Calculated properties

r2SCAN+U+rVV10 gives monoclinic Cl<sub>8</sub>RbTl<sub>2</sub>W (P2/m) an E<sub>hull</sub> of 103 meV per atom and a calculated density of 4.42 g/cm^3.
r2SCAN+rVV10 gives monoclinic I<sub>8</sub>In<sub>2</sub>Sr (C2/m) an E<sub>hull</sub> of 33 meV per atom, an E<sub>coh</sub> of 2.66 eV atom⁻¹, a calculated density of 4.46 g/cm^3 and a ΔE<sub>f</sub> with SOC of -0.932 eV atom⁻¹.
r2SCAN+rVV10 predicts that triclinic PtC<sub>10</sub>N<sub>2</sub>H<sub>8</sub>Cl<sub>4</sub> (tetrachloro(2,2'-bipyridine)platinum(IV)) (P-1) has an E<sub>hull</sub> of 276 meV per atom, an E<sub>coh</sub> of 4.82 eV atom⁻¹, a calculated density of 2.50 g/cm^3 and a ΔE<sub>f</sub> with SOC of -0.148 eV atom⁻¹.
r2SCAN+U gives tetragonal O<sub>4</sub>VZr (I4<sub>1</sub>md) an E<sub>hull</sub> of 104 meV per atom and a calculated density of 5.03 g/cm^3.